Calculated properties

According to HSE12, PbHg2TeSSe in P21, no. 4 (on the lattice of CdHg2TeSSe) has a calculated smallest direct gap of 1.939 eV.
At the r²SCAN+rVV10 level, C12H12F3NO3S in P1, no. 1 shows an elastic constant (C11) of 18.5 GPa, an elastic constant (C12) of 8.0 GPa, an elastic constant (C13) of 9.8 GPa, an elastic constant (C22) of 26.0 GPa, an elastic constant (C23) of 8.6 GPa and an elastic constant (C33) of 22.5 GPa.
At the DFT-r2SCAN level, a-SiLaON (32 at.% Si, 8 at.% La, 28.2 at.% O and 31.8 at.% N) (remark: a learned potential made the glass) shows a static dielectric constant of 10.452.
According to r²SCAN+U, kosmochlor (NaCrSi2O6) has an energy above hull of 0.0 meV/atom and a density of 3.59 g/cm³. Measurements on it find a density of 3.592 g/cm³ (cosmochlor (clinopyroxene), X-ray density).
At the DFT-r2SCAN level, La2ScS3 in P-3m1 shows an absorption of a small sphere in water (400 to 700 nm) of 46 μm²/μm³ and an absorption of a small sphere in water (700 to 1350 nm) of 8.5 μm²/μm³.
According to DFT-r2SCAN, Sc2Ti2O7 in C2/m, no. 12 (at 300 K) has a cubic forces at classical thermal displacements percent of harmonic of 15, a four phonon percent of heat carrying phonons scattering of 13 and a tunnelling percent of conductivity of 8.
At the r²SCAN+D3(BJ) level, MgGa2SiN4 in I-42m, no. 121 (at 9 GPa) shows a volume of 10.4 Å³/atom.
At the r²SCAN+rVV10 level, Rb2YInCl6 in P21/c, no. 14 shows an electron mass (along b) of 0.70 m_e, an electron mass (at 2° from a) of 1.1 m_e and an electron mass (at 2° from the normal to the ab plane) of 2.1 m_e.
According to r²SCAN+rVV10, amorphous tungsten lead tellurium oxide (W0.4Pb0.36Te0.24O2.04) (remark: a learned potential made the glass) has a density of 7.09 g/cm³.
According to r²SCAN+U, brownmillerite-type Sr2Fe2O5 in Ima2, no. 46 has a field gradient Vzz (Sr) of 3.95 ×10²¹ V/m², a field gradient's asymmetry (Sr) of 0.26, a quadrupole coupling size (Sr) of 29.1 MHz and a highest NQR line (Sr) of 4.83 MHz.
According to DFT-r2SCAN, C15 HfZn2 has a states at Fermi level with spin-orbit coupling of 0.45 per eV per atom and a cohesive energy with spin-orbit coupling of 3.27 eV/atom.
At the r²SCAN+rVV10 level, a neutral vacancy on the hydrogen sublattice (V_H) in C8H12O4 in P-1, no. 2 (site 2i at 0.29 0.82 0.54, H-rich) shows a formation energy of 1.83 eV.